Computed values

tetragonal Mn2NiGa | r²SCAN | ρ_calc 7.64 g/cm^3 | energy relative to competing phases 17 meV atom⁻¹ | total density of states (TDOS) at EF 0.64 per eV per atom
Tl5CoCl8 [I-4m2] | r2SCAN+U+rVV10 | average partial charge on thallium by Bader partitioning 0.74 e | average partial charge on cobalt by Bader partitioning 1.38 e | average partial charge on chlorine by Bader partitioning -0.63 e
Ba2LaNb5O15 [P4/mbm] | r²SCAN | calculated energy gap 0.00 eV
SnSi3 [P-4m2], Bi substituting for Sn (site 2 of 2), 1 in 6 | LDA (remark: doubtful: it includes the strain energy of another functional's geometry) | energy of substitution 0.97 eV